DFT results

[PBEsol+DMFT] LiSr2RuO6 in Fm-3m, no. 225: largest lasting magnetic moment of any d shell in the paramagnetic regime = 0.428 μB, largest instantaneous d-shell magnetic moment = 1.744 μB
[PBEsol+DMFT] MnBiS2Br in C2/m, no. 12, Cd incorporated on the Mn sublattice (next to 4 Br and 2 S), 1/6 substitution (remark: not the ground state): largest lasting magnetic moment of any d shell in the paramagnetic regime = 4.840 μB, largest instantaneous d-shell magnetic moment = 4.857 μB
[PBEsol+DMFT] NiS2 in P6_3mc, no. 186, -3.6% strain along the [11-20] axis, no transverse cell relaxation: largest lasting magnetic moment of any d shell in the paramagnetic regime = 0.053 μB, largest instantaneous d-shell magnetic moment = 1.110 μB, quasiparticle mass renormalization = 1.097
[PBEsol+DMFT] ReRhCoSi in F-43m, no. 216, cell parameters taken from MnRhCoSi: largest lasting magnetic moment of any d shell in the paramagnetic regime = 0.544 μB, largest instantaneous d-shell magnetic moment = 1.442 μB, quasiparticle mass renormalization = 1.453
[PBEsol+DMFT] CrAl12 in Im-3, no. 204: largest lasting magnetic moment of any d shell in the paramagnetic regime = 0.325 μB, largest instantaneous d-shell magnetic moment = 1.979 μB, quasiparticle mass renormalization = 1.086
[PBEsol+DMFT] NiSn2 in Fm-3m, no. 225: largest lasting magnetic moment of any d shell in the paramagnetic regime = 0.037 μB, largest instantaneous d-shell magnetic moment = 0.956 μB, quasiparticle mass renormalization = 1.134
[PBEsol+DMFT] Cr3PdN in Pm-3m, no. 221: largest lasting magnetic moment of any d shell in the paramagnetic regime = 1.189 μB, largest instantaneous d-shell magnetic moment = 2.390 μB, quasiparticle mass renormalization = 2.327
[PBEsol+DMFT] MoWSe3Te in P3m1: largest lasting magnetic moment of any d shell in the paramagnetic regime = 0.000 μB, largest instantaneous d-shell magnetic moment = 1.767 μB
[PBEsol+DMFT] Nb5Si3 in I4/mcm, no. 140, at 8 gigapascals: largest lasting magnetic moment of any d shell in the paramagnetic regime = 0.071 μB, largest instantaneous d-shell magnetic moment = 1.717 μB, quasiparticle mass renormalization = 1.088
[PBEsol+DMFT] cohenite (Fe3C): largest lasting magnetic moment of any d shell in the paramagnetic regime = 1.139 μB, largest instantaneous d-shell magnetic moment = 2.087 μB, quasiparticle mass renormalization = 2.451
[PBEsol+DMFT] TiIn2AlO6 in R3, no. 146, +1% (0001) biaxial strain: largest lasting magnetic moment of any d shell in the paramagnetic regime = 0.954 μB, largest instantaneous d-shell magnetic moment = 1.335 μB
[PBEsol+DMFT] La2MnRh3Sb4 in P-4m2, no. 115: largest lasting magnetic moment of any d shell in the paramagnetic regime = 3.354 μB, largest instantaneous d-shell magnetic moment = 3.530 μB
[PBEsol+DMFT] IrCo5Ag2 in Amm2, no. 38, uniaxial [001] strain of -1%: largest lasting magnetic moment of any d shell in the paramagnetic regime = 1.579 μB, largest instantaneous d-shell magnetic moment = 1.851 μB
[PBEsol+DMFT] HfMnCoPt in Pmmm, no. 47: largest lasting magnetic moment of any d shell in the paramagnetic regime = 3.183 μB, largest instantaneous d-shell magnetic moment = 3.411 μB
[PBEsol+DMFT] Y6NiSb2 in P-62m, Ta substituting for Y (11-fold site), 1 in 18: largest lasting magnetic moment of any d shell in the paramagnetic regime = 0.059 μB, largest instantaneous d-shell magnetic moment = 1.041 μB
[PBEsol+DMFT] Ba2NbSnO6 in P4/mmm: largest lasting magnetic moment of any d shell in the paramagnetic regime = 0.339 μB, largest instantaneous d-shell magnetic moment = 1.450 μB, quasiparticle mass renormalization = 1.332
[PBEsol+DMFT] hexagonal SrNiO3: largest lasting magnetic moment of any d shell in the paramagnetic regime = 0.056 μB, largest instantaneous d-shell magnetic moment = 1.175 μB
[PBEsol+DMFT] Sr3Al2P4 in C2/c, Ti substituting for Al, 25% Ti: largest lasting magnetic moment of any d shell in the paramagnetic regime = 0.654 μB, largest instantaneous d-shell magnetic moment = 1.607 μB
[PBEsol+DMFT] VMnGaC in P6_3mc, no. 186: largest lasting magnetic moment of any d shell in the paramagnetic regime = 1.075 μB, largest instantaneous d-shell magnetic moment = 2.164 μB, quasiparticle mass renormalization = 1.976
[PBEsol+DMFT] Pd3SeS5 in R3, -1% biaxial strain in the (0001) plane: largest lasting magnetic moment of any d shell in the paramagnetic regime = 0.012 μB, largest instantaneous d-shell magnetic moment = 1.002 μB, quasiparticle mass renormalization = 1.038
[PBEsol+DMFT] Ta3Ru3AgAl in Pmm2, on the lattice of Mo3Ru3AgAl: largest lasting magnetic moment of any d shell in the paramagnetic regime = 0.146 μB, largest instantaneous d-shell magnetic moment = 1.545 μB, quasiparticle mass renormalization = 1.108
[PBEsol+DMFT] Li2FeSiO4 in Pmn21, Sb substituting for Fe, 1 in 4: largest lasting magnetic moment of any d shell in the paramagnetic regime = 3.881 μB, largest instantaneous d-shell magnetic moment = 3.898 μB
[PBEsol+DMFT] V2Pd5Rh in I4/mmm, no. 139: largest lasting magnetic moment of any d shell in the paramagnetic regime = 1.179 μB, largest instantaneous d-shell magnetic moment = 2.189 μB, quasiparticle mass renormalization = 1.941
[PBEsol+DMFT] BaMn2PSb in I4mm, no. 107, cell parameters taken from BaMn2PAs: largest lasting magnetic moment of any d shell in the paramagnetic regime = 1.809 μB, largest instantaneous d-shell magnetic moment = 2.545 μB